DFT results

Compound  Symmetry  System  Theory  Remark  Result
NpF4  I41/amd  -  r²SCAN  -  mean atomic volume 16.1 Å3/atom
Zn2STe  P3m1  -1.2% biaxial strain in the (11-20) plane  Stillinger-Weber (force field)  without LO-TO splitting  ω_max(Γ) 448 cm^-1
ZnPb4S4Se  R3m, rhombohedral  -  PET-OMAD-S (machine-learned potential)  without LO-TO splitting  ω_max(Γ) 253 cm^-1
Nb3Si2  P4/mbm, tetragonal  temp. 300 K  r²SCAN  -  heat-carrier mean free path (median) 82 nm; median group velocity of heat-carrying phonons 3.1 km s⁻¹; median relaxation time of heat-carrying phonons 29 ps
CoCl3  C2/m, monoclinic  -  G0W0+BSE  -  excitation energy of the lowest-lying bright excitonic state 3.940 eV; threshold energy for strong absorption (10 per micrometer) 3.946 eV; optical reflectance for 589 nm light 14.56 %; n(589 nm) 2.234
TiSn4O10  P-1, triclinic  -  Boltzmann equation in r2SCAN  -  ratio of κ_L in the most conductive direction to that in the least conductive at 300 K (Boltzmann transport, r²SCAN) 1.33; lowest directional κ_L at 300 K (r2SCAN) 16.6 W m⁻¹ K⁻¹; mean relative phonon linewidth at 300 K (BTE, r2SCAN) 1.23 %; directionally averaged lattice thermal conductivity κ_L at 300 K from the r2SCAN phonon BTE 19.31 W m⁻¹ K⁻¹
Pnnm CuSe2(010) on P42/mnm TaO2(100)  -  -  r2SCAN+rVV10  -  separation work 1.34 J/m2; closest atomic contact across the interface 2.35 Å; work function difference (CuSe2 minus TaO2) 0.46 eV
Tl3NdPm2Te6  C2/m, monoclinic  -  r2SCAN+rVV10 shifted to the HSE06 gap  -  b-axis refractive index at 589 nm 3.53; refractive index n_a at 589 nm 3.53; RI (λ = 589 nm, ⊥ ab plane) 3.54
SrIn2Se2S2  Cccm, orthorhombic  temp. 300 K  r2SCAN+rVV10  -  heat-carrier mean free path (median) 35 nm; median group velocity of heat-carrying phonons 1.9 km s⁻¹; median relaxation time of heat-carrying phonons 19 ps
Ag3AsS4  I-42m, tetragonal  silver vacancy, Wyckoff site 2a, (x, y, z) = (0, 0, 0), atomic chemical potentials minimizing the defect formation energy  r2SCAN with HSE06 band edges  -  formation energy for E_F in the middle of the band gap 0.43 eV
C7H11LaN10O6  I212121, orthorhombic  -  r2SCAN+rVV10  -  La 5d orbital occupancy per atom 1.1; VBM-referenced center of mass of the occupied La 5d partial DOS -3.10 eV; La 4f orbital occupancy per atom 0.2; VBM-referenced center of mass of the occupied La 4f partial DOS -2.04 eV; C 2p orbital occupancy per atom 2.5; VBM-referenced center of mass of the occupied C 2p partial DOS -5.09 eV
BaSr4Au2O8  I4/mmm, tetragonal  -  r²SCAN  -  ε(0) 13.1
Lu6MoSb2  P-62m, hexagonal  -  r2SCAN+rVV10  -  K_0 72 GPa
Au2Ag2SnBi  Cmcm, orthorhombic  -  PET-OMat-S (machine-learned potential)  -  K_0 77 GPa
Cs5H3F2  C2/m  -2.4% biaxial strain in the (001) plane  PET-MAD-S 1.6 (machine-learned potential)  -  mean atomic volume 28.8 Å3/atom
Ho2NiAs2  P63/mmc, hexagonal  -  HSE06  4f levels left out  theoretical band gap E_g 0.00 eV